Q: What does Boltzmann equation in r2SCAN+rVV10, with Al's mass set to 69.7 give for FeAl$_{2}$S$_{4}$ (iron thioaluminate) (space group #164) (temperature: 300, mass of: Al, mass: 69.7) (remark: without scattering by spins)?
A: The κ$_{l}$,b (300 K, BTE, r2SCAN, mass substitution on one element) is 10.86 W/(m·K) and the r²SCAN Boltzmann transport lattice thermal conductivity κ$_{lat}$ along c at 300 K with an artificial mass for one element is 1.70 W/(m·K).